{"compound": "PbAt2", "system": "2D sheet, double layer, interlayer rotation 180°, At over a subsurface At site", "method": "r²SCAN+rVV10", "bilayer E_bind per unit area [J/m2]": 0.196}